Computed values

When Ca3Au7Ga4 in #12 is calculated with r²SCAN, the plasma frequency is 4.28 eV, the root-mean-square Fermi velocity is 6.27 ×10⁵ m/s, the ρ·λ is 18.0 ×10⁻¹⁶ Ω m², the smallest principal plasma frequency is 3.90 eV, the maximum plasma frequency is 4.86 eV and the ρ0λ along the best axis is 14.4 ×10⁻¹⁶ Ω m². We ran r²SCAN on Hf2CuGe in #11 and found that its plasma frequency is 3.79 eV, its root-mean-square Fermi velocity is 3.67 ×10⁵ m/s, its ρ·λ is 13.1 ×10⁻¹⁶ Ω m², its smallest principal plasma frequency is 2.93 eV, its maximum plasma frequency is 4.69 eV and its ρ0λ along the best axis is 8.69 ×10⁻¹⁶ Ω m². We ran r²SCAN on Zr7In3 in #12 and found that its plasma frequency is 2.59 eV, its root-mean-square Fermi velocity is 2.36 ×10⁵ m/s, its ρ·λ is 18.5 ×10⁻¹⁶ Ω m², its smallest principal plasma frequency is 2.22 eV, its maximum plasma frequency is 2.83 eV and its ρ0λ along the best axis is 15.9 ×10⁻¹⁶ Ω m². When Pd3AgAu3 in P63/m is calculated with r²SCAN, the plasma frequency is 4.66 eV, the root-mean-square Fermi velocity is 6.35 ×10⁵ m/s, the ρ·λ is 15.1 ×10⁻¹⁶ Ω m², the smallest principal plasma frequency is 4.55 eV, the maximum plasma frequency is 4.88 eV and the ρ0λ along the best axis is 13.9 ×10⁻¹⁶ Ω m². We ran r²SCAN on NbRuGe in #46 and found that its plasma frequency is 1.97 eV, its root-mean-square Fermi velocity is 1.98 ×10⁵ m/s, its ρ·λ is 26.3 ×10⁻¹⁶ Ω m², its smallest principal plasma frequency is 1.29 eV, its maximum plasma frequency is 2.68 eV and its ρ0λ along the best axis is 14.3 ×10⁻¹⁶ Ω m². When ZrFeCo in #74 is calculated with r²SCAN, the plasma frequency is 3.49 eV, the root-mean-square Fermi velocity is 3.06 ×10⁵ m/s, the ρ·λ is 13.3 ×10⁻¹⁶ Ω m², the smallest principal plasma frequency is 3.38 eV, the maximum plasma frequency is 3.64 eV and the ρ0λ along the best axis is 12.7 ×10⁻¹⁶ Ω m². We ran r²SCAN on La3Mn2Si2N3 in I4/mmm and found that its plasma frequency is 1.31 eV, its root-mean-square Fermi velocity is 2.39 ×10⁵ m/s, its ρ·λ is 79.2 ×10⁻¹⁶ Ω m², its smallest principal plasma frequency is 0.69 eV, its maximum plasma frequency is 1.53 eV and its ρ0λ along the best axis is 58.9 ×10⁻¹⁶ Ω m². We ran r2SCAN+rVV10 on YAg2Te3 in #12 and found that its plasma frequency is 2.19 eV, its root-mean-square Fermi velocity is 3.48 ×10⁵ m/s, its ρ·λ is 37.1 ×10⁻¹⁶ Ω m², its smallest principal plasma frequency is 1.50 eV, its maximum plasma frequency is 3.01 eV and its ρ0λ along the best axis is 19.4 ×10⁻¹⁶ Ω m². We ran r²SCAN on Mg2Pt3Au3 in #47 and found that its plasma frequency is 5.18 eV, its root-mean-square Fermi velocity is 7.98 ×10⁵ m/s, its ρ·λ is 15.6 ×10⁻¹⁶ Ω m², its smallest principal plasma frequency is 5.02 eV, its maximum plasma frequency is 5.37 eV and its ρ0λ along the best axis is 14.0 ×10⁻¹⁶ Ω m². We ran r²SCAN on ScAu6Zn5 in Cmmm and found that its plasma frequency is 5.86 eV, its root-mean-square Fermi velocity is 8.40 ×10⁵ m/s, its ρ·λ is 12.8 ×10⁻¹⁶ Ω m², its smallest principal plasma frequency is 5.18 eV, its maximum plasma frequency is 6.46 eV and its ρ0λ along the best axis is 10.9 ×10⁻¹⁶ Ω m². We ran r²SCAN on AgZnGa2 in #123 and found that its plasma frequency is 9.85 eV, its root-mean-square Fermi velocity is 14.3 ×10⁵ m/s, its ρ·λ is 7.55 ×10⁻¹⁶ Ω m², its smallest principal plasma frequency is 9.43 eV, its maximum plasma frequency is 10.06 eV and its ρ0λ along the best axis is 7.18 ×10⁻¹⁶ Ω m². When Ti8C4O3N in R-3m is calculated with r²SCAN, the plasma frequency is 4.67 eV, the root-mean-square Fermi velocity is 4.78 ×10⁵ m/s, the ρ·λ is 11.6 ×10⁻¹⁶ Ω m², the smallest principal plasma frequency is 3.64 eV, the maximum plasma frequency is 5.11 eV and the ρ0λ along the best axis is 9.86 ×10⁻¹⁶ Ω m². We ran r²SCAN on Y2Sc3Pd2 in #12 and found that its plasma frequency is 1.92 eV, its root-mean-square Fermi velocity is 1.90 ×10⁵ m/s, its ρ·λ is 28.5 ×10⁻¹⁶ Ω m², its smallest principal plasma frequency is 1.28 eV, its maximum plasma frequency is 2.59 eV and its ρ0λ along the best axis is 16.9 ×10⁻¹⁶ Ω m². We ran r²SCAN on Mg5Bi in Cmmm and found that its plasma frequency is 6.68 eV, its root-mean-square Fermi velocity is 10.1 ×10⁵ m/s, its ρ·λ is 11.5 ×10⁻¹⁶ Ω m², its smallest principal plasma frequency is 6.65 eV, its maximum plasma frequency is 6.74 eV and its ρ0λ along the best axis is 11.4 ×10⁻¹⁶ Ω m². When Nb4PtC2 in #63 is calculated with r²SCAN, the plasma frequency is 3.02 eV, the root-mean-square Fermi velocity is 3.37 ×10⁵ m/s, the ρ·λ is 20.8 ×10⁻¹⁶ Ω m², the smallest principal plasma frequency is 2.02 eV, the maximum plasma frequency is 4.17 eV and the ρ0λ along the best axis is 12.1 ×10⁻¹⁶ Ω m². When Cu2AgZn6 in #12 is calculated with r²SCAN, the plasma frequency is 7.30 eV, the root-mean-square Fermi velocity is 12.3 ×10⁵ m/s, the ρ·λ is 11.9 ×10⁻¹⁶ Ω m², the smallest principal plasma frequency is 7.07 eV, the maximum plasma frequency is 7.46 eV and the ρ0λ along the best axis is 11.5 ×10⁻¹⁶ Ω m². When ScSe5 in #63 is calculated with r2SCAN+rVV10, the plasma frequency is 3.86 eV, the root-mean-square Fermi velocity is 8.12 ×10⁵ m/s, the ρ·λ is 27.7 ×10⁻¹⁶ Ω m², the smallest principal plasma frequency is 0.29 eV, the maximum plasma frequency is 5.46 eV and the ρ0λ along the best axis is 13.8 ×10⁻¹⁶ Ω m². We ran r²SCAN on Mg4CuAu2 in #166 and found that its plasma frequency is 6.03 eV, its root-mean-square Fermi velocity is 9.55 ×10⁵ m/s, its ρ·λ is 13.7 ×10⁻¹⁶ Ω m², its smallest principal plasma frequency is 4.96 eV, its maximum plasma frequency is 6.50 eV and its ρ0λ along the best axis is 12.0 ×10⁻¹⁶ Ω m². We ran r²SCAN on MgRhAuIn in #99 and found that its plasma frequency is 5.75 eV, its root-mean-square Fermi velocity is 7.97 ×10⁵ m/s, its ρ·λ is 12.5 ×10⁻¹⁶ Ω m², its smallest principal plasma frequency is 5.37 eV, its maximum plasma frequency is 6.44 eV and its ρ0λ along the best axis is 9.64 ×10⁻¹⁶ Ω m². We ran r²SCAN on RhAl6Si2 in #189 and found that its plasma frequency is 5.30 eV, its root-mean-square Fermi velocity is 10.0 ×10⁵ m/s, its ρ·λ is 18.4 ×10⁻¹⁶ Ω m², its smallest principal plasma frequency is 4.24 eV, its maximum plasma frequency is 6.96 eV and its ρ0λ along the best axis is 11.2 ×10⁻¹⁶ Ω m². We ran r²SCAN on EuNi2B2C in #139 and found that its plasma frequency is 3.14 eV, its root-mean-square Fermi velocity is 2.68 ×10⁵ m/s, its ρ·λ is 15.5 ×10⁻¹⁶ Ω m², its smallest principal plasma frequency is 2.83 eV, its maximum plasma frequency is 3.29 eV and its ρ0λ along the best axis is 13.7 ×10⁻¹⁶ Ω m². When Hf4Ir7Ga6 in #229 is calculated with r²SCAN, the plasma frequency is 2.02 eV, the root-mean-square Fermi velocity is 1.81 ×10⁵ m/s and the ρ·λ is 23.5 ×10⁻¹⁶ Ω m². We ran r²SCAN on Pa8ZrS17 in #12 and found that its plasma frequency is 0.70 eV, its root-mean-square Fermi velocity is 0.81 ×10⁵ m/s, its ρ·λ is 87.0 ×10⁻¹⁶ Ω m², its smallest principal plasma frequency is 0.57 eV, its maximum plasma frequency is 0.79 eV and its ρ0λ along the best axis is 74.1 ×10⁻¹⁶ Ω m². When ScCu3 in #223 is calculated with r²SCAN, the plasma frequency is 2.46 eV, the root-mean-square Fermi velocity is 8.21 ×10⁵ m/s and the ρ·λ is 66.7 ×10⁻¹⁶ Ω m². When Sc2Hf2Al in #63 is calculated with r²SCAN, the plasma frequency is 1.91 eV, the root-mean-square Fermi velocity is 1.94 ×10⁵ m/s, the ρ·λ is 28.5 ×10⁻¹⁶ Ω m², the smallest principal plasma frequency is 1.25 eV, the maximum plasma frequency is 2.20 eV and the ρ0λ along the best axis is 22.0 ×10⁻¹⁶ Ω m². When Na3Mn2PuSe6 in #12 is calculated with r²SCAN, the plasma frequency is 0.94 eV, the root-mean-square Fermi velocity is 1.75 ×10⁵ m/s, the ρ·λ is 105 ×10⁻¹⁶ Ω m², the smallest principal plasma frequency is 0.56 eV, the maximum plasma frequency is 1.20 eV and the ρ0λ along the best axis is 72.4 ×10⁻¹⁶ Ω m². When Ag4InBi in #216 is calculated with r²SCAN, the plasma frequency is 5.72 eV, the root-mean-square Fermi velocity is 9.19 ×10⁵ m/s and the ρ·λ is 15.5 ×10⁻¹⁶ Ω m². We ran r²SCAN on Hf6CuSn2 in #189 and found that its plasma frequency is 3.52 eV, its root-mean-square Fermi velocity is 3.77 ×10⁵ m/s, its ρ·λ is 15.3 ×10⁻¹⁶ Ω m², its smallest principal plasma frequency is 1.91 eV, its maximum plasma frequency is 5.46 eV and its ρ0λ along the best axis is 6.58 ×10⁻¹⁶ Ω m². We ran r²SCAN on SrMnGa3 in I-4m2 and found that its plasma frequency is 3.46 eV, its root-mean-square Fermi velocity is 6.11 ×10⁵ m/s, its ρ·λ is 28.1 ×10⁻¹⁶ Ω m², its smallest principal plasma frequency is 1.58 eV, its maximum plasma frequency is 4.09 eV and its ρ0λ along the best axis is 20.8 ×10⁻¹⁶ Ω m². When CaRuIrP2 in #119 is calculated with r²SCAN, the plasma frequency is 3.92 eV, the root-mean-square Fermi velocity is 5.80 ×10⁵ m/s, the ρ·λ is 19.2 ×10⁻¹⁶ Ω m², the smallest principal plasma frequency is 3.62 eV, the maximum plasma frequency is 4.47 eV and the ρ0λ along the best axis is 15.7 ×10⁻¹⁶ Ω m². When MgAgAu2Zn2 in #164 is calculated with r²SCAN, the plasma frequency is 7.91 eV, the root-mean-square Fermi velocity is 12.8 ×10⁵ m/s, the ρ·λ is 10.4 ×10⁻¹⁶ Ω m², the smallest principal plasma frequency is 7.24 eV, the maximum plasma frequency is 8.23 eV and the ρ0λ along the best axis is 9.71 ×10⁻¹⁶ Ω m². We ran r²SCAN on U3Si2C2 in I4/mmm and found that its plasma frequency is 2.37 eV, its root-mean-square Fermi velocity is 2.67 ×10⁵ m/s, its ρ·λ is 27.3 ×10⁻¹⁶ Ω m², its smallest principal plasma frequency is 1.30 eV, its maximum plasma frequency is 2.75 eV and its ρ0λ along the best axis is 21.6 ×10⁻¹⁶ Ω m².